compound; symmetry; system; functional; remark; result
Sr2ZnPbTe4; P2/m; -; PET-OMAD-S (machine-learned potential); -; atomic volume 32 Å3/atom
Fe1 Pt1 Sn2 Ta2; I-42d; -; DFT (r2SCAN); -; "E above hull 9 meV atom⁻¹; atomization energy per atom 5.77 eV atom⁻¹; density 12.52 g cm⁻³; formation energy with SOC -0.311 eV atom⁻¹"
Cr6 Ga1 Ge1; Pm-3; -; DFT (r2SCAN); -; atomic volume 13 Å3/atom
PdGeS; Pca21; -0.75% biaxial strain in the (010) plane; WC; -; theoretical Eg 0.2 eV
Ba1 Ge2 Ir1; Cmcm; -; DFT (r2SCAN); -; "perceptual lightness L* 69; CIELAB a* 2; CIE 1976 b* coordinate 2; metric chroma C*ab 3"
TiCu3Zn4; P4/mmm; -; DFT-PBEsol; -; theoretical Eg 0.0 eV
amorphous Hf79Ba12Al9 oxide; -; -; r2SCAN+rVV10; a learned potential made the glass; "dielectric constant (electronic part) 4.01; static relative permittivity 17.3"
Ti5Rh4Au; Pmmm; -; DFT (r2SCAN); -; density 9.27 g cm⁻³
Al1 Au2 Ti1; Fm-3m; -; PET-OMat-S (machine-learned potential); -; E_form -0.5 eV atom⁻¹
F2 La2 O1 Se1; R-3m; H at an interstitial site (Hᵢ); r2SCAN with HSE06 band edges; -; "E(+/-) - E_VBM 1.85 eV; E_CBM - E(+/-) 1.91 eV"
Ag1 Au1 Ga1 Mg1; F-43m; -; DFT (r2SCAN); -; "imaginary dielectric function ε2 (interband only) at 0.5 eV 45; imaginary dielectric function ε2 (interband only) at 0.75 eV 30; imaginary dielectric function ε2 (interband only) at 1 eV 15; imaginary dielectric function ε2 (interband only) at 1.25 eV 8.7; imaginary dielectric function ε2 (interband only) at 1.5 eV 12; imaginary dielectric function ε2 (interband only) at 2 eV 29"
CaAg2CoF6; P21/c; -; r2SCAN+U; -; "VBM offset between the two spin channels 0.36 eV; CBM offset between the two spin channels 0.06 eV"
Au3 Sr3 Zn8; C2/m; -; DFT (r2SCAN); -; "plasma frequency 4.32 eV; Fermi velocity vF (rms) 5.95 ×10⁵ m/s; λ × ρ0 17.0 ×10⁻¹⁶ Ω m²; ωp,min 3.77 eV; highest plasma frequency ωp in any direction 5.07 eV; resistivity × MFP along the best axis 12.3 ×10⁻¹⁶ Ω m²"
C3 Hf2 Zr2; C2/m; -; DFT (r2SCAN); -; "optical dielectric constant (real part, 633 nm) 4.9; imaginary dielectric function ε2(633 nm) 13"
beta-ZnB₄O₇; -; hole carriers; r2SCAN + spin-orbit coupling; -; "Seebeck coefficient at 900 K and a carrier concentration of 1e+18 cm⁻³ 750 μV/K; Seebeck coefficient at 900 K and a carrier concentration of 1e+19 cm⁻³ 552 μV/K; Seebeck coefficient at 900 K and a carrier concentration of 1e+20 cm⁻³ 355 μV/K; Seebeck coefficient at 900 K and a carrier concentration of 1e+21 cm⁻³ 170 μV/K"
Hg3 In4 S1(001) surface; Cmmm; -; r2SCAN+rVV10; -; surface energy γ 0.6 J/m²